Simulation summary

| Formula | Space group | Method | Result |
|---|---|---|---|
| ZrYO$_2$ | P4/mmm, No. 123 | vdW-DF-cx | unit cell volume 50.82 Å³; number of atoms in the cell 4 |
| Pb$_3$Ge$_3$STe$_5$ | Pmmm, No. 47 | DFT (r2SCAN) | unit cell volume (12 atoms) 360.7 Å³ |
| Na2PuZr2S6 | #12 | DFT (r2SCAN) | unit cell volume (22 atoms) 510.2 Å³; volume per atom 23.19 Å³ |
| AuPtLaCa | Amm2, No. 38 | DFT (r2SCAN) | unit cell volume 201.9 Å³; number of formula units Z 2 |
| In$_2$Al$_5$As$_6$Bi | R3m, No. 160 | DFT (r2SCAN) | unit cell volume (hexagonal axes, 42 atoms) 1071 Å³ |
| MgLiRbF$_4$ | P4/mmm, No. 123 | SevenNet-l3i5+D3(BJ) (machine-learned potential) | unit cell volume 106.1 Å³; number of atoms in the cell 7 |
| Pd$_3$Mn$_3$SiGe$_2$ | P$\bar{6}$2m, No. 189 | DFT (r2SCAN) | unit cell volume 135.2 Å³; number of atoms in the cell 9 |
| Y$_2$TeSeF$_2$ | C2/m, No. 12 | r²SCAN+D3(BJ)-ATM | unit cell volume 541.8 Å³; number of atoms in the cell 24 |
| Pt$_2$NiCo$_8$ | Cm, No. 8 | DFT (r2SCAN) | unit cell volume 257.7 Å³; number of atoms in the cell 22 |
| NiCoTa$_2$Si$_2$ | R$\bar{3}$m, No. 166 | PET-OMat-S (machine-learned potential) | unit cell volume (hexagonal axes) 277.3 Å³; number of atoms in the cell 18; volume per atom 15.41 Å³ |
| W$_3$Ta$_2$Hf | R3m, No. 160 | DFT (r2SCAN) | unit cell volume (hexagonal axes) 325.4 Å³; number of atoms in the cell 18 |
| Sn$_3$Ni$_{12}$Sc | P4/mmm, No. 123 | DFT (r2SCAN) | unit cell volume 200.2 Å³; number of formula units Z 1; volume per atom 12.51 Å³ |
| YbEuPCl | R$\bar{3}$m, No. 166 | DFT (r2SCAN) | unit cell volume (hexagonal axes) 604.3 Å³; number of atoms in the cell 24 |
| Pd$_6$NiSe$_4$ | P2$_1$, No. 4 | DFT (r2SCAN) | unit cell volume (Z = 2) 376.9 Å³ |
| C$_{24}$H$_{16}$Cd$_2$N$_{18}$ | P$\bar{1}$, No. 2 | r²SCAN+rVV10 | unit cell volume 630.6 Å³; number of formula units Z 1; volume per atom 10.51 Å³ |
| AlInZn$_2$O$_5$ | P6$_3$/mmc, No. 194 | r²SCAN+rVV10 | unit cell volume 202.7 Å³; number of formula units Z 2; volume per atom 11.26 Å³ |
| Pb$_5$Se$_2$Te$_3$ | Immm, No. 71 | DFT (r2SCAN) | unit cell volume (20 atoms) 654.5 Å³; volume per atom 32.72 Å³ |
| 10H-zinc sulphide | P6$_3$mc, No. 186 | DFT (r2SCAN) | unit cell volume (Z = 10) 391.4 Å³ |
| GaInO$_3$ | R32, No. 155 | DFT (r2SCAN) | unit cell volume (hexagonal axes, Z = 6) 336.3 Å³; volume per atom 11.21 Å³ |
| In$_5$MgCa | P4/mmm, No. 123 | DFT (r2SCAN) | unit cell volume 183.7 Å³; number of atoms in the cell 7 |
| TiScN | P3m1, No. 156 | DFT (r2SCAN) | unit cell volume (3 atoms) 42.30 Å³; volume per atom 14.10 Å³ |
| PtK$_2$F$_4$Cl$_2$ | I4/mmm, No. 139 | PET-MAD-S 1.6 (machine-learned potential) | unit cell volume 342.1 Å³; number of atoms in the cell 18 |
| Zr4Al2C5 | P-3m1 | DFT (r2SCAN) | unit cell volume 138.3 Å³; number of formula units Z 1; volume per atom 12.57 Å³ |
| CuAu-ordered AlGaN$_2$ | - | r²SCAN+D3(BJ) | unit cell volume (4 atoms) 43.25 Å³ |